Simulation summary

Calculations on Nd₂MoTe₃O₁₂ [Pnma] with r2SCAN+rVV10 yield a mean Bader charge (Nd) of 2.30 e, a mean Bader charge (Mo) of 2.72 e, a mean Bader charge (Te) of 2.41 e and a mean Bader charge (O) of -1.21 e.
With PBEsol, we obtain for Hf₃Ge [P4₂/n] a density of 12.80 g/cm³, an energy above competing phases of 22 meV/atom and a states at Fermi level of 0.87 per eV per atom.
Calculations on Mg₃AuAl₃Si₂ [P-62m] with r²SCAN yield a states at Fermi level with spin-orbit coupling of 0.20 per eV per atom.
With SOGGA11, we obtain for YGa₃Cu₄O₈ [C2/m] (remark: doubtful: it includes the strain energy of another functional's geometry) an energy of formation of -1.16 eV per atom.
With r²SCAN, we obtain for CaMg₉Ag₂ [I4₁/amd] a unscreened plasma energy of free electrons of 4.04 eV, a least unscreened plasma energy over polarisations of 3.25 eV, a lowest plasmon of 9.88 eV, a plasmonic quality −ε1/ε2 at 633 nm of 1.4, a sunlight absorbed by an opaque piece of 20 % and a daylight through a 10 nm film of 26 %.
Calculations on HgW₂S₄ [P-3m1] with r²SCAN yield a bulk modulus of 41 GPa.
With r²SCAN, we obtain for Hf2TaNi [P4/mmm] a reflectance (450 nm) of 53 %, a reflectance (550 nm) of 64 %, a reflectance (633 nm) of 67 % and a reflectance (650 nm) of 67 %.
With r2SCAN+rVV10, we obtain for Hf₂ZrSe₆ [C2/m] an elastic constant (C46) of 21.4 GPa.
With r2SCAN+rVV10, we obtain for K₃NaU₂Se₆ [C2/m] a field gradient Vzz (Na) of 0.28 ×10²¹ V/m², a field gradient's asymmetry (Na) of 0.24, a quadrupole coupling size (Na) of 0.695 MHz and a highest NQR line (Na) of 0.351 MHz.
Calculations on Zr₄C₃N [R-3m] with r²SCAN yield a states at the Fermi level of 0.14 per eV per atom.
Calculations on AlAgF₆ [R-3] (-3% axial strain along [0001] at fixed cross-section) with AM05 (remark: doubtful: the average over energy may be far from the value at the Fermi level itself, and can even change the other way) yield a density of states within about 0.2 eV of the Fermi level of 1.328 states/eV per atom.
With r²SCAN, we obtain for Sr₅Ir₃O₁₂ [P-62m] a mean on site force constant (Sr) of 132 N/m, a mean on site force constant (Ir) of 547 N/m and a mean on site force constant (O) of 182 N/m.
With r²SCAN, we obtain for Ca₂Pt₂AsP [Pmc2₁] a nearest neighbours (Pt–P) of 2.26 Å, a nearest neighbours (Pt–As) of 2.53 Å, a nearest neighbours (Ca–P) of 3.01 Å and a nearest neighbours (Ca–Pt) of 3.05 Å.
Calculations on Ag3InF6 [R-3c] with r²SCAN yield a mean Bader basin volume (Ag) of 20.9 Å³, a mean Bader basin volume (In) of 11.1 Å³ and a mean Bader basin volume (F) of 13.9 Å³.
With r²SCAN, we obtain for Zr9Mo4Ni [P63/mmc] a mean Bader charge (Zr) of 0.83 e, a mean Bader charge (Mo) of -1.31 e and a mean Bader charge (Ni) of -2.20 e.
With HSE06+SOC, we obtain for Cu2ZrTe2Se [C2/m] a undoped Seebeck coefficient (300 K) of 382 μV/K, a undoped Seebeck coefficient (600 K) of 157 μV/K and a undoped Seebeck coefficient (900 K) of 102 μV/K.
Calculations on holes in Ba3SrMg2Si4O14 [Cm] with r2SCAN+SOC (remark: The holes are so heavy that they may hop rather than move in bands, which the calculation assumes) yield a highest power factor over relaxation time (300 K) of 9.1 ×10¹⁰ W/(m K² s), a highest power factor over relaxation time (600 K) of 11 ×10¹⁰ W/(m K² s) and a highest power factor over relaxation time (900 K) of 11 ×10¹⁰ W/(m K² s).
Calculations on Ir₂Pd₂CoNi₃Si₄ [Pmm2] with SevenNet-0 (machine-learned potential) yield a volume of 12.6 Å³ per atom.
Calculations on MoP₂O₇ [P2₁/c] with r2SCAN+U shifted to the HSE06 gap yield a refractive index at long wavelengths of 1.80, an electronic permittivity of 3.24, a refractive index at 589 nm of 2.01, a birefringence at long wavelengths of 0.134, a birefringence at 589 nm of 0.316 and an onset of direct absorption at 1 per μm of 2.06 eV.
With r²SCAN, we obtain for Zr₂InSb₃ [P-4m2] a quadrupole coupling size (In) of 296 MHz and a highest NQR line (In) of 49.3 MHz.
Calculations on BaRhCoP2 [I-4m2] with WC yield a density of states within about 0.2 eV of the Fermi level of 0.834 states/eV per atom.
Calculations on LaCo₂Zn₃ [Pmma] with r²SCAN yield a resistivity times mean free path along worst axis of 39.9 ×10⁻¹⁶ Ω m².
With r2SCAN+rVV10, we obtain for ScAlCO [R-3m] a shear modulus of 131 GPa and a Young's modulus of 318 GPa.
With r2SCAN shifted to the HSE06 gap, we obtain for SrCa2FeH8 [P-3m1] a refractive index at long wavelengths of 1.90, an electronic permittivity of 3.60, a refractive index at 589 nm of 1.94, a birefringence at long wavelengths of 0.036, a birefringence at 589 nm of 0.040 and a Abbe number of 28.
Calculations on ZnAl2SnN4 [I-42m] with r²SCAN yield an energy of formation of -0.83 eV per atom.
With r2SCAN with HSE06 band edges, we obtain for the point defect Va_O in V₂O₃(SeO₄)₂ [C2/c] (8f site at (0.15, 0.12, 0.91), in equilibrium with the host's decomposition products) (remark: further charges may be stable) a formation energy with Fermi level at valence band top (charge +2) of -2.95 eV and a formation energy with Fermi level at valence band top (charge 0) of 1.04 eV.
Calculations on Cd₂MgHg₂ZnS₆ [Cm] with GAM yield a mean electron mass of 0.15 electron masses.
With r²SCAN, we obtain for Y₂MnNi₄Ge₃ [P-4m2] a theoretical band gap of 0.00 eV.
Calculations on Na₂BiAsTe₄ [P2/m] with r2SCAN+rVV10 yield an electron mass (along b) of 0.10 m_e, an electron mass (along a) of 0.15 m_e and an electron mass (normal to the ab plane) of 0.58 m_e.
Calculations on Ba₃Ho₂Cu₂PtO₁₀ [C2/m] (at a temperature of 300 K) with r²SCAN yield a lattice thermal conductivity of 3.9 W/(m K), an isotopically pure lattice thermal conductivity of 3.9 W/(m K), a lattice thermal conductivity in 100 nm grains of 2.7 W/(m K), a lattice thermal diffusivity of 1.6 mm²/s, an isochoric heat capacity of 2.42 MJ/(m³ K) and a heat capacity weighted anharmonic linewidth percent of frequency of 2.2.
With HSE06+D3(BJ), we obtain for Bi₄Te₃ [R-3m] a theoretical band gap of 0.00 eV.
With r2SCAN+rVV10 with HSE06 band edges, we obtain for P-4m2 AlGaAs2(100) [zincblende (110)] on Fm-3m PbSe(100) a valence offset (film less substrate) of 0.240 eV and a conduction offset (film less substrate) of 1.68 eV.